First-principles data

Within HSE06+D3, CuC12As4N12F31 (space group P1) is found to have a cell volume of 813.0 Å³ and a number of formula units Z of 1.